Computed values

When NbNi₆V in P-6m2 is calculated with LDA (remark: doubtful: it includes the strain energy of another functional's geometry), the mixing enthalpy with respect to P63/mmc VNi₃ and P63/mmc NbNi₃ is 16.01 meV/atom.